DFT results

hexagonal intermetallic Zr10Ga3Bi3 in P-62m by r2SCAN meta-GGA → modulus of rigidity 53.7 GPa, elastic modulus 139 GPa, lateral contraction ratio ν 0.29, calculated density 8.24 g/cm³, bulk modulus B 110 GPa, universal elastic anisotropy index 0.28
tetragonal Co2AlSi (cobalt aluminum silicide) in P4/mmm by r2SCAN meta-GGA → modulus of rigidity 120 GPa, elastic modulus 304 GPa, lateral contraction ratio ν 0.26, calculated density 6.59 g/cm³, bulk modulus B 213 GPa, universal elastic anisotropy index 0.30
TiSnSe in P4/nmm by r2SCAN meta-GGA → modulus of rigidity 37.2 GPa, elastic modulus 98.4 GPa, lateral contraction ratio ν 0.32, calculated density 6.68 g/cm³, bulk modulus B 92.6 GPa
tetragonal BaFeRuP2 (barium iron ruthenium phosphide) in I-4m2 by r2SCAN meta-GGA → modulus of rigidity 43.8 GPa, elastic modulus 111 GPa, lateral contraction ratio ν 0.27, calculated density 6.10 g/cm³, bulk modulus B 80.8 GPa, universal elastic anisotropy index 0.30
tetragonal intermetallic NbRh2Zn in I4/mmm by r2SCAN meta-GGA → modulus of rigidity 83.5 GPa, elastic modulus 223 GPa, lateral contraction ratio ν 0.34, calculated density 10.4 g/cm³, bulk modulus B 226 GPa, universal elastic anisotropy index 1.1
cubic NaClO3 by r2SCAN meta-GGA → modulus of rigidity 15.7 GPa, elastic modulus 40.1 GPa, lateral contraction ratio ν 0.28, calculated density 2.53 g/cm³, bulk modulus B 30.6 GPa, universal elastic anisotropy index 0.31 [lab value: shear modulus 13.56 GPa (cubic, 298 K, Hill average of single-crystal constants, resonance), Poisson's ratio 0.277 (cubic, 298 K, Hill average of single-crystal constants, resonance), density 2.5 g/cm³ (given as specific gravity), bulk modulus 24.6 GPa (isothermal)]
tetragonal Tl2GeTe5 in P4/mbm by r²SCAN+rVV10 → modulus of rigidity 13 GPa, elastic modulus 32 GPa
tetragonal K2HgSnTe4 (potassium mercury tin telluride) in I-42m by r2SCAN meta-GGA → modulus of rigidity 10 GPa, elastic modulus 26 GPa
cubic intermetallic Sc2IrCu in Fm-3m by r2SCAN meta-GGA → modulus of rigidity 48.0 GPa, elastic modulus 129 GPa, lateral contraction ratio ν 0.34, calculated density 8.58 g/cm³, bulk modulus B 136 GPa, universal elastic anisotropy index 0.55
triclinic Rb4PtSi2O7 in P-1 by r2SCAN meta-GGA → modulus of rigidity 16.6 GPa, elastic modulus 43.4 GPa, lateral contraction ratio ν 0.31, calculated density 4.41 g/cm³, bulk modulus B 35.2 GPa, universal elastic anisotropy index 1.2
ReAl12 in Im-3 by r2SCAN meta-GGA → modulus of rigidity 85.7 GPa, elastic modulus 202 GPa, lateral contraction ratio ν 0.18, calculated density 4.04 g/cm³, bulk modulus B 105 GPa, universal elastic anisotropy index 0.02 [lab value: density 3.97 g/cm³ (X-ray)]
orthorhombic intermetallic Ba2PdPt2 in Immm by r2SCAN meta-GGA → modulus of rigidity 24.6 GPa, elastic modulus 66.4 GPa, lateral contraction ratio ν 0.35, calculated density 10.2 g/cm³, bulk modulus B 72.2 GPa, universal elastic anisotropy index 1.1
monoclinic Gd2Te4O11 in C2/c by r2SCAN meta-GGA → modulus of rigidity 39.0 GPa, elastic modulus 95.9 GPa, lateral contraction ratio ν 0.23, calculated density 6.56 g/cm³, bulk modulus B 53.3 GPa, universal elastic anisotropy index 1.1
triclinic C30H24Cl6N4O8Zn2 in P-1 by r²SCAN+rVV10 → modulus of rigidity 5.9 GPa, elastic modulus 15.4 GPa, lateral contraction ratio ν 0.31, calculated density 1.84 g/cm³, bulk modulus B 12.1 GPa, universal elastic anisotropy index 11
BiNi2SbO6 in R3 by r²SCAN+U → modulus of rigidity 66.1 GPa, elastic modulus 174 GPa, lateral contraction ratio ν 0.32, calculated density 7.58 g/cm³, bulk modulus B 155 GPa, universal elastic anisotropy index 0.17
hexagonal AlTaN2 (aluminum tantalum nitride) in P6_3/mmc by r2SCAN meta-GGA → modulus of rigidity 252 GPa, elastic modulus 598 GPa